According to hybrid DFT (HSE06), C20H40Ag2N2O6S8 (P-1) has a theoretical band gap of 4.3 eV.
In experiments on TlAgTe2 (phase not stated), the band gap is 0.6 eV. According to PBEsol-1/2, TlAgTe2 (I-4m2) (on the r2SCAN+rVV10 structure) has a theoretical band gap of 0.0 eV.